DFT results

half-Heusler SnNiHf (F-43m) by PET-OMAD-S (machine-learned potential) → direction-averaged CLTE at 300 K 8.396 ppm/K, macroscopic Grüneisen parameter at 300 K 1.464, molar heat capacity at constant pressure and 300 K 71.70 J/(mol K), S(298.15 K) 101.76 J/(mol K)
Tl$_{7}$Hg$_{3}$ (P6$_{3}$mc) by PBEsol, quasi-harmonic to first order, at constant pressure, with the electrons' part, if any → isobaric heat capacity C$_{p}$ at 300 K (PBEsol) 261 J/(mol K)